{"formula": "Li2HgGeS2Te2", "sg": "C2, No. 5", "xc": "DFT-HSE06", "volume of the unit cell (16 atoms) [Å³]": 409.6}
{"formula": "ordered Ga0.5Al0.5P", "sg": "P3m1, No. 156", "xc": "DFT-r2SCAN", "cell volume V (4 atoms) [Å³]": 81.72, "volume per atom [Å³]": 20.43}
{"formula": "V5Ru", "sg": "Cmmm, No. 65", "xc": "optPBE-vdW", "unit cell volume (Z = 2) [Å³]": 160.6}
{"formula": "1T-TaTe2", "sg": "P-3m1, No. 164", "xc": "vdW-DF-cx", "cell volume (3 atoms) [Å³]": 78.27}
{"formula": "HfVCo2Si2", "sg": "Pmn21", "xc": "DFT-PBEsol", "volume of the conventional unit cell (Z = 2) [Å³]": 154.5}
{"formula": "Sn2GeSi", "sg": "Pmm2, No. 25", "xc": "DFT-PBE", "unit cell volume [Å³]": 116.6, "number of formula units Z": 1, "volume per atom [Å³]": 29.15}
{"formula": "BaCoSeSO8", "sg": "Cm, No. 8", "xc": "DFT-PBEsol", "cell volume (24 atoms) [Å³]": 340.9, "volume per atom [Å³]": 14.20}
{"formula": "KHg2InSe4", "sg": "I222", "xc": "PBEsol+D3", "conventional cell volume (16 atoms) [Å³]": 450.5}
{"formula": "WGe3O8", "sg": "C2, No. 5", "xc": "DFT-PBEsol", "cell volume V [Å³]": 392.2, "number of atoms in the cell": 24}
{"formula": "CsFeAs", "sg": "P4/nmm, No. 129", "xc": "r2SCAN+rVV10", "unit cell volume [Å³]": 159.4, "number of atoms in the cell": 6}
{"formula": "ordered AlGe0.5Si0.5Te3", "sg": "P-1, No. 2", "xc": "r2SCAN+rVV10", "conventional cell volume (20 atoms) [Å³]": 584.4}
{"formula": "BaPt4Au", "sg": "P-6m2, No. 187", "xc": "HSE12s", "volume of the unit cell [Å³]": 118.1, "number of atoms in the cell": 6, "volume per atom [Å³]": 19.69}